Task: estimate the r2SCAN+rVV10 with HSE06 band edges result for Fm-3m ThP(100) on R-3c InF3(11-20) (remark: this method failed a lab check: a barrier's change between two metals on one substrate).
Answer: Schottky barrier height for electrons 0.22 eV and Schottky barrier height for holes 6.22 eV